First-principles data

[r²SCAN] orthorhombic Ca3 Pd1 (Pnma): transport spin polarization (negative if minority spins dominate) = 0.0 %, ħω_p (minimum over directions) = 2.34 eV, maximum directional plasma frequency ω_p,max = 2.85 eV, ρλ product = 28.5 10⁻¹⁶ Ω m², resistivity times electron mean free path along the axis where the product is smallest = 25.0 10⁻¹⁶ Ω m², highest ρλ among the transport axes = 35.2 10⁻¹⁶ Ω m²